rhombohedral SrZn2Au2Al2 (space group R-3m) / HSE / cell volume (hexagonal axes) 438.0 Å³ / number of formula units Z 3 / volume per atom 20.86 Å³
orthorhombic SrCu2Se2 (space group Pnnm) / HSE06+D3 / unit cell volume (10 atoms) 208.1 Å³
monoclinic CsSc3Te5 (space group C2/m) / r²SCAN+rVV10 / volume of the conventional unit cell (Z = 4) 1189 Å³
NbRe (space group Cmmm) / GGA-PBEsol / unit-cell volume 63.36 Å³ / number of atoms in the cell 4 / volume per atom 15.84 Å³
orthorhombic MgRhCuAu (space group Pmmm) / r²SCAN / unit-cell volume (Z = 1) 58.32 Å³
triclinic Ag2Mn3(P2O7)2 (space group P-1) / r²SCAN+U / unit cell volume (Z = 2) 547.4 Å³
rhombohedral Au3In2 (space group R-3m) / r²SCAN / unit cell volume (hexagonal axes) 333.8 Å³ / number of atoms in the cell 15
orthorhombic Nb2PdSi2 (space group Immm) / PET-OMat-S (machine-learned potential) / unit cell volume (Z = 2) 155.2 Å³